Calculated properties

monoclinic YGeF₇ (space group P2₁/c) was studied in r²SCAN, where its phonon cut-off frequency ν_max equals 696 cm-1, its highest LO phonon frequency at Γ equals 696 cm-1, its phonon band center equals 312 cm-1, its equivalent Debye temperature for the first phonon frequency moment equals 598 K, its width of the widest forbidden frequency range between phonon bands equals 18 cm-1 and its zero-point energy equals 57.9 meV atom⁻¹. filled β-Mn-type Mo₃Pd₂N was studied in r²SCAN, where its phonon cut-off frequency ν_max equals 548 cm-1, its phonon band center equals 232 cm-1, its equivalent Debye temperature for the first phonon frequency moment equals 444 K, its width of the widest forbidden frequency range between phonon bands equals 215 cm-1, its zero-point energy equals 43.1 meV atom⁻¹ and its specific heat c_v at 298 K equals 0.257 J/(g K). Within r2SCAN+rVV10, SiAsS (space group P-1) is found to have a phonon cut-off frequency ν_max of 555 cm-1, a highest LO phonon frequency at Γ of 550 cm-1, a phonon band center of 258 cm-1, an equivalent Debye temperature for the first phonon frequency moment of 496 K, a width of the widest forbidden frequency range between phonon bands of 80 cm-1 and a zero-point energy of 48.1 meV atom⁻¹. Within r²SCAN, rhombohedral Mg₂VSbO₆ (space group R3) is found to have a phonon cut-off frequency ν_max of 726 cm-1, a highest LO phonon frequency at Γ of 726 cm-1, a phonon band center of 393 cm-1, an equivalent Debye temperature for the first phonon frequency moment of 754 K, a width of the widest forbidden frequency range between phonon bands of 44 cm-1 and a zero-point energy of 73.1 meV atom⁻¹. Within r2SCAN+U+rVV10, CaCr2F12 (space group P-1) is found to have a phonon cut-off frequency ν_max of 793 cm-1 and a highest LO phonon frequency at Γ of 793 cm-1. Within r²SCAN, rhombohedral Ga₃O₃(PO₄) (space group R3m) is found to have a phonon cut-off frequency ν_max of 1207 cm-1, a highest LO phonon frequency at Γ of 1207 cm-1, a phonon band center of 454 cm-1, an equivalent Debye temperature for the first phonon frequency moment of 871 K, a width of the widest forbidden frequency range between phonon bands of 177 cm-1 and a zero-point energy of 84.4 meV atom⁻¹. Within r²SCAN, B11 TiAu (space group P4/nmm) is found to have a phonon cut-off frequency ν_max of 287 cm-1, a phonon band center of 162 cm-1, an equivalent Debye temperature for the first phonon frequency moment of 311 K, a width of the widest forbidden frequency range between phonon bands of 49 cm-1, a zero-point energy of 30.1 meV atom⁻¹ and a specific heat c_v at 298 K of 0.192 J/(g K). Within r2SCAN+rVV10, triclinic ZnGeF₄ (space group P-1) is found to have a phonon cut-off frequency ν_max of 603 cm-1, a highest LO phonon frequency at Γ of 603 cm-1, a phonon band center of 245 cm-1, an equivalent Debye temperature for the first phonon frequency moment of 470 K, a width of the widest forbidden frequency range between phonon bands of 0 cm-1 and a zero-point energy of 45.5 meV atom⁻¹.